Formula & Symmetry & Theory & Result \\
\hline
Sc$_2$AgZn$_{16}$ & R3m, #160 & r²SCAN & permittivity at 633 nm (ε1) 1.8; permittivity at 633 nm (ε2) 23 \\
Li$_6$WO$_6$ & R-3, #148 & r²SCAN & electrons per atom (filled shells, W 5d) 3.1; band centre from the valence band top (filled shells, W 5d) -4.05 eV; electrons per atom (filled shells, O 2p) 5.2; band centre from the valence band top (filled shells, O 2p) -1.86 eV \\